Li3Cu2Al5S10 [I-42d] by DD-RSH-CAM with spin-orbit coupling -> calculated DD-RSH-CAM Eg(min. direct) − Eg(fundamental) 0.07 eV
tetragonal zinc indium tin phosphide (ZnIn₂SnP₄) [I-42m] by DD-RSH-CAM with spin-orbit coupling -> calculated DD-RSH-CAM Eg(min. direct) − Eg(fundamental) 0.00 eV